HgZnSeTe [Pmm2] by PET-OMAD-S (machine-learned potential) => cell volume V (4 atoms) 112.8 Å³
Sn₂GeN₄ [I4̄2d, No. 122] by MACE-MPA-0 (machine-learned potential) => cell volume (Z = 4) 390.3 Å³
lead zinc sulfide (Pb₂ZnS₃) [P3̄m1, No. 164] by DFT (PBE) => volume of the unit cell 278.7 Å³, number of formula units Z 2, volume per atom 23.22 Å³
ZrNbC2 [R3m] by hybrid DFT (HSE06) => unit cell volume (hexagonal axes) 146.5 Å³, number of formula units Z 3, volume per atom 12.21 Å³
Cd₄SiS₆ [Cc, No. 9] by PET-OMat-S+D3(BJ) (machine-learned potential) => cell volume V (Z = 4) 1006 Å³
TlAlPAs [Pmn2₁, No. 31] by DFT (PBE) => unit cell volume (8 atoms) 206.6 Å³
cobalt aluminum germanide (Co₂AlGe) [P4/mmm, No. 123] by DFT (r2SCAN) => unit cell volume (4 atoms) 46.48 Å³, volume per atom 11.62 Å³
La-Sn-Pb compound LaSn₂Pb [P4/mmm, No. 123] by MACE-MPA-0 (machine-learned potential) => volume of the conventional unit cell 114.8 Å³, number of atoms in the cell 4, volume per atom 28.69 Å³
sodium niobium selenide (NaNbSe₂) [P6₃/mmc, No. 194] by DFT (r2SCAN) => unit cell volume (8 atoms) 163.4 Å³
Mo-Ru-Ir-Al compound Mo₂Ru₄IrAl [R3̄m, No. 166] by DFT (r2SCAN) => unit-cell volume (hexagonal axes) 342.0 Å³, number of atoms in the cell 24, volume per atom 14.25 Å³
Cs₄NiPdSbP₃ [P2₁/m, No. 11] by DFT (r2SCAN) => cell volume 664.6 Å³, number of formula units Z 2
RbBiF4 [Pmmn] by DFT (r2SCAN) => volume of the conventional unit cell 218.0 Å³, number of atoms in the cell 12, volume per atom 18.17 Å³
Hg₃ZnSTe₃ [R3m, No. 160] by DFT-LDA => cell volume (hexagonal axes, 24 atoms) 712.6 Å³
barium telluride (BaTe₃) [P4̄2₁m, No. 113] by r²SCANh => volume of the unit cell (8 atoms) 289.7 Å³
tetragonal Na₃PS₄ by MACE-MPA-0 (machine-learned potential) => cell volume V (Z = 2) 352.9 Å³
Ta-Nb compound TaNb₃ [Fm3̄m, No. 225] by DFT (r2SCAN) => conventional cell volume 288.6 Å³, number of formula units Z 4
SnPbCd₂Zn₄Te₈ [Pm, No. 6] by DFT (r2SCAN) => cell volume 523.4 Å³, number of formula units Z 1
Ta5W4Ru [P4/mmm] by DFT (PBEsol) => unit cell volume (10 atoms) 163.2 Å³, volume per atom 16.32 Å³
Be2BPN4 [Pc] by DFT (r2SCAN) => volume of the conventional unit cell 116.2 Å³, number of atoms in the cell 16, volume per atom 7.260 Å³
Ba₂CuZnFe₂F₁₄ [C2/c, No. 15] by r²SCAN+U => cell volume V (Z = 4) 1050 Å³, volume per atom 13.13 Å³
Au-Zn compound Au₃Zn [I4/mmm, No. 139] by DFT (r2SCAN) => volume of the unit cell (Z = 4) 266.2 Å³
tin platinum selenide (SnPt₂Se₆) [P3̄1m, No. 162] by HSE06+D3 => unit cell volume 216.9 Å³, number of atoms in the cell 9
zinc indium tin antimonide (ZnIn₂SnSb₄) [I4̄2m, No. 121] by r²SCAN+rVV10 => cell volume V 525.6 Å³, number of atoms in the cell 16
Ag-Au-Pb compound AgAu₂Pb [Cmc2₁, No. 36] by hybrid DFT (HSE06) => unit-cell volume 336.2 Å³, number of atoms in the cell 16